Computed values

At the DFT (LDA) level, N substituting for O (site 4 of 4) in ZnSiO3 (Imm2) (8.33% N) shows a total spin moment m_s of the cell of 0.999 μ_B and a maximum spin magnetic moment on a single atom of 0.449 μ_B.

At the PBE+D3 level, neutral V_Mg (next to 3 Se and 1 Te) in Mg2Zn4Se3Te3 (P3m1) (36-atom cell) (remark: doubtful: the moment doesn't fit the electron count, so bands are partly filled on this k-mesh) shows a total spin moment m_s of the cell of 0.730 μ_B and a maximum spin magnetic moment on a single atom of 0.141 μ_B.